Computed values

r2SCAN gives TiNb5GeSb (space group No. 25) a formation energy from the elements of -0.34 eV per atom.
r2SCAN gives Fe3Co5 (space group No. 107) a ⟨V_Bader⟩(Fe) of 11.0 Å^3 and a ⟨V_Bader⟩(Co) of 11.4 Å^3.
r2SCAN and r2SCAN+U predicts that SrYCoO4 (space group No. 107) has a refractive index n⊥ for polarisation normal to c of 2.453 and a refractive index for light polarized along the c axis of 2.333.
r2SCAN predicts that the (001) surface of HfTiCu (space group P4/nmm) has a r2SCAN molecular adsorption energy of H2O of -0.78 eV.
r2SCAN+rVV10 predicts that a NaEu(C2O4)(SO3)·3H2O(001) slab (space group No. 2) (C-terminated, with OH beneath) has a work function φ of 3.43 eV.
MACE-MPA-0 (machine-learned potential) predicts that Mn2CoNi (space group No. 12) has a B0 of 64 GPa.
r2SCAN predicts that the (10-14) surface of CaGa2O(BO3)2 (space group R32) has an E_vac − E_VBM of 7.03 eV.
r2SCAN+rVV10 gives KMgAs (space group No. 129) (at a temperature of 600 K) a lattice thermal conductivity κL of 2.3 W m⁻¹ K⁻¹, an isotope-pure lattice thermal conductivity (LTC) of 2.3 W m⁻¹ K⁻¹, a κph with boundary scattering for 100 nm grains of 1.9 W m⁻¹ K⁻¹, a phononic thermal diffusivity of 1.5 mm²/s, a heat capacity at constant volume (Cv) of 1.55 MJ/(m³ K) and a heat-capacity-weighted anharmonic linewidth-to-frequency ratio in percent of 3.1.
r2SCAN+D3(BJ)-ATM gives In2TeS (space group R3m) an electronic density of states near the Fermi level (within about 0.2 eV) of 0.171 states/eV per atom and a mean magnitude of the group velocity on the Fermi surface of 6.210 10⁵ m/s.
revTPSS gives Fe3B2 (space group P4/mbm) a formation energy from the elements of -0.35 eV per atom.
PBEsol gives HfPdCuGa (space group No. 216) an electronic density of states near the Fermi level (within about 0.2 eV) of 0.359 states/eV per atom, a mean magnitude of the group velocity on the Fermi surface of 5.158 10⁵ m/s, a Hill-averaged shear modulus GH of 23.12 GPa, a polycrystalline Young's modulus (Hill) of 66.18 GPa, an elastic modulus C11 of 169.5 GPa and an elastic modulus C12 of 157.0 GPa.
r2SCAN predicts that LiTi2Ir3 (space group P4/mmm) (remark: without LO-TO splitting) has a top zone-centre optical mode of 544 cm⁻¹.